CrSeTe in P3m1, #156 / DFT (PBEsol) / net magnetic moment 2.34 μB per formula unit
Ga3IrY2 in Cm, #8 / r²SCAN+rVV10 / net magnetic moment 0.00 μB per formula unit
Al3MgSi4 in Im-3m, #229 / r2SCAN meta-GGA / net magnetic moment 0.00 μB per formula unit
BaAlSnBi in I4/mmm / r2SCAN meta-GGA / net magnetic moment 0.00 μB per formula unit
CoPtAl2 in P21 / LAK (remark: another spin order may be lower) / net magnetic moment 1.08 μB per formula unit
Ca8Cr3RhV4O24 in P-1 / r2SCAN meta-GGA (remark: the magnetic order is undecided) / net magnetic moment 3.00 μB per formula unit
ReWSe3Te in P3m1, #156 / r²SCAN+D3(BJ) (remark: another spin order may be lower) / net magnetic moment 0.68 μB per formula unit
V3NiS6 in P1, #1 / r2SCAN meta-GGA (remark: the magnetic order is undecided) / net magnetic moment 3.0 μB per formula unit
MnCd4Se5 in R3m, #160 / DFT (PBEsol) (remark: another spin order may be lower) / net magnetic moment 4.99 μB per formula unit
BaNp2F11 in Ima2 / r²SCAN+U / net magnetic moment 5.00 μB per formula unit
trisodium orthoborate in Imm2, #44 / r2SCAN meta-GGA / net magnetic moment 0.00 μB per formula unit
MoMn4Ga in F-43m / r2SCAN meta-GGA / net magnetic moment 0.00 μB per formula unit
GaMnCu2 in Fm-3m, #225 / r²SCAN-L / net magnetic moment 3.71 μB per formula unit
TiTlLi3Se4 in P-43m, #215 / r²SCAN+rVV10 / net magnetic moment 0.00 μB per formula unit
PdGe2Se4 in P2/m / r²SCAN+rVV10 / net magnetic moment 0.00 μB per formula unit
V3Ta3SiGe2 in P-62m, #189 / LDA (VWN) (remark: another spin order may be lower) / net magnetic moment 1.91 μB per formula unit